Calculated properties

KGaSe3 in P1; HSE06; calculated E_g (direct): 2.82 eV; calculated E_g^SOC: 2.66 eV
Cs2ThCl4F2 in No. 12; r2SCAN+rVV10; calculated E_g (direct): 5.70 eV; calculated E_g^SOC: 5.65 eV
Cu2HgSnSe2S2 in C2; HSE06; calculated E_g (direct): 0.51 eV; calculated E_g^SOC: 0.48 eV
nickel iron gallium oxide (NiFeGaO4) in No. 91; HSE06; calculated E_g (direct): 3.14 eV